Q: What does DFT-r2SCAN give for Mg2Co12P7 [P-6, #174]?
A: The Co-3d N(EF) per eV per Co atom is 0.58 and the P-3p N(EF) per eV per P atom is 0.17.

Q: What does DFT-r2SCAN give for AgAu3Zn5 [P6_3/mcm, #193]?
A: The electronic density of states at the Fermi level N(EF) is 0.18 per eV per atom.

Task: estimate the DFT-r2SCAN result for KNaZnP2O7 [P2_1/c, #14] (at 300 K).
Answer: lattice contribution to the thermal conductivity 0.91 W/(m·K), κL (isotopically pure) 0.91 W/(m·K), lattice thermal conductivity at a crystallite size of 100 nm 0.85 W/(m·K), thermal diffusivity α (lattice only) 0.44 mm²/s, volumetric specific heat at constant volume 2.04 MJ/(m³ K) and heat-capacity-weighted anharmonic phonon linewidth as a percentage of frequency 5.1

Task: estimate the DFT-PBEsol result for a neutral Nb vacancy in NbCr4Ga [F-43m, #216] (24-atom cell).
Answer: D(E) averaged from about 0.4 eV below to about 0.4 eV above EF 0.862 states/eV per atom

Q: What does DFT-r2SCAN give for Cu2Ga4As2SeS3 [C2]?
A: The ρ is 4.936 g cm⁻³, the avg. NN distance rNN is 2.341 Å, the cell parameter a is 5.474 Å, the b-axis length is 16.41 Å, the cell parameter along the c axis is 5.475 Å and the β angle of the conventional unit cell is 90.19 °.

Task: estimate the r²SCAN+rVV10 result for amorphous Sb9Se91 (remark: a learned potential made the glass).
Answer: phonon heat capacity Cv(100 K) in the harmonic approximation 0.223 J/g·K, phonon heat capacity Cv(150 K) in the harmonic approximation 0.258 J/g·K, phonon heat capacity Cv(200 K) in the harmonic approximation 0.275 J/g·K, phonon heat capacity Cv(250 K) in the harmonic approximation 0.284 J/g·K, phonon heat capacity Cv(300 K) in the harmonic approximation 0.289 J/g·K and phonon heat capacity Cv(400 K) in the harmonic approximation 0.294 J/g·K

Task: estimate the r²SCAN + spin-orbit coupling result for hole carriers in Sr3Nb2O8 [R-3m, #166].
Answer: thermopower at 600 K for a doping level of 1e+18 cm⁻³ 831 μV/K, thermopower at 600 K for a doping level of 1e+19 cm⁻³ 632 μV/K, thermopower at 600 K for a doping level of 1e+20 cm⁻³ 434 μV/K and thermopower at 600 K for a doping level of 1e+21 cm⁻³ 237 μV/K

Q: What does r²SCAN + spin-orbit coupling give for negative charge carriers (e⁻) in ordered Cd0.5Zn0.5Te [R3m, #160]?
A: The thermopower at 300 K for a doping level of 1e+18 cm⁻³ is -211 μV/K, the thermopower at 300 K for a doping level of 1e+19 cm⁻³ is -71 μV/K and the thermopower at 300 K for a doping level of 1e+20 cm⁻³ is -23 μV/K.

Q: What does DFT-r2SCAN give for RaBi2F8 [C2/m, #12]?
A: The conduction-band effective mass normal to the (001) plane is 0.57 mₑ, the electron effective mass along the b axis is 1.7 mₑ and the electron effective mass me* along the a direction is 3.5 mₑ.

Task: estimate the DFT-PBEsol result for W2NbAl [P42/mmc].
Answer: incompressibility 237 GPa

Task: estimate the r²SCAN+rVV10 result for C6H12FeN8O8 [P-1, #2].
Answer: ΔE_hull 387 meV atom⁻¹, atomization energy per atom 4.37 eV per atom and ρ 1.93 g cm⁻³

Task: estimate the DFT-HSE06 result for a disordered solid solution of ZnO0.969S0.031 [F-43m, #216].
Answer: calculated band-gap energy (incl. SOC) 2.32 eV and calculated band-gap bowing 2.77 eV

Task: estimate the r²SCAN + spin-orbit coupling result for lead palladium oxide (PbPdO2) [Imma, #74] (remark: The undoped crystal's own electrons and holes change the coefficient by 10 μV/K or more up to 10¹⁹ per cm³ at 300 K, up to 10²⁰ at 600 K and up to 10²⁰ at 900 K, and the second set's often at heavier doping and lower temperature too. Those values hang on the overlap, and on giving electrons and holes the same relaxation time. r2SCAN can close a real gap. HSE06 gives these bands a gap of 0.94 eV).
Answer: intrinsic Seebeck coefficient at 300 K 34 μV/K, intrinsic Seebeck coefficient at 600 K 20 μV/K and intrinsic Seebeck coefficient at 900 K 10 μV/K

Q: What does r²SCAN + spin-orbit coupling give for holes in Ag2HgSnTe2Se2 [Fmm2] (remark: The undoped crystal's own electrons and holes change the coefficient by 10 μV/K or more up to 10¹⁹ per cm³ at 300 K, up to 10²⁰ at 600 K and up to 10²⁰ at 900 K, and the second set's often at heavier doping and lower temperature too. Those values, of which some even have their sign reversed, hang on the overlap, and on giving electrons and holes the same relaxation time. r2SCAN can close a real gap. HSE06 gives these bands a gap of 0.12 eV)?
A: The maximum power factor divided by relaxation time at 300 K with a Seebeck coefficient magnitude of at least 100 μV/K is 6.2 ×10¹⁰ W/(m K² s).

Q: What does DFT-r2SCAN give for Ti3ON [R3c, #161]?
A: The r2SCAN pairing gap variation over the Fermi surface, with spin-orbit correction if any is 15 %, the r2SCAN London penetration depth λL in the clean limit, including any SOC correction is 82 nm, the coherence length ξ of the defect-free superconductor from r2SCAN, with any correction for spin-orbit interaction is 28 nm, the λ⟨ω²⟩ (r2SCAN, with any SOC correction) is 957 meV², the logarithmic moment ω_log of the Eliashberg spectral function at the r2SCAN level, after any spin-orbit correction is 31.6 meV and the thermodynamic critical field μ₀H_c(T = 0 K) is 113 mT.

Task: estimate the DD-RSH-CAM result for a Bi antisite on the Ir site in BiGaIr2S6 [P2_1/m, #11] (site 2e at 0.46 0.25 0.35) (remark: further charges may be stable).
Answer: (+2/+1) double donor level above the valence band 0.32 eV, (+2/+1) double donor level below the conduction band 1.43 eV, (+1/0) donor level above the valence band 0.62 eV and (+1/0) donor level below the conduction band 1.14 eV

Q: What does DFT-r2SCAN give for Rh2ZnSn [P4/mmm, #123]?
A: The average interband dielectric loss factor ε″ over the 800–2500 nm band is 22.

Task: estimate the DFT-r2SCAN result for MgCuAl3 [P2_1/m, #11].
Answer: electric field gradient Vzz at Mg 0.38 ×10²¹ V/m², ηQ(Mg) 0.97, Mg quadrupolar coupling constant CQ (absolute value) 1.81 MHz, position of the highest-frequency peak in the magnesium NQR spectrum 0.480 MHz, electric field gradient Vzz at Cu 1.67 ×10²¹ V/m² and ηQ(Cu) 0.98

Q: What does HSE06 + spin-orbit coupling give for ZnInGaTe4 [I-4, #82]?
A: The ratio of electrical conductivity to relaxation time at 900 K without doping is 0.00034 ×10¹⁸ per Ω m s.

Q: What does DFT-r2SCAN give for Y2CF [P2/m]?
A: The electronic density of states at the Fermi level N(EF) is 0.12 per eV per atom.

Q: What does DFT-r2SCAN give for ScCoAl5 [P4/mmm, #123]?
A: The elastic stiffness constant C11 is 228 GPa, the elastic stiffness constant C12 is 41.7 GPa, the elastic stiffness constant C13 is 54.1 GPa, the elastic stiffness constant C33 is 222 GPa, the elastic stiffness constant C44 is 81.0 GPa and the elastic stiffness constant C66 is 71.0 GPa.

Task: estimate the DFT-r2SCAN result for amorphous 67.1SiO2-15.5Al2O3-8.7B2O3-8.7TiO2 (mol%) (remark: a learned potential made the glass).
Answer: static dielectric constant ε0 5.006

Q: What does r²SCAN with HSE06 band edges give for I on Se's site in PtGeSe [Pca21] (in the growth that favours it most) (remark: further charges may be stable)?
A: The formation energy (charge +1, Fermi level at VBM) is 1.04 eV and the formation energy (charge 0, Fermi level at VBM) is 1.89 eV.

Task: estimate the DFT-r2SCAN result for InZr3N5 [P-1, #2].
Answer: net magnetization 0.00 μB/atom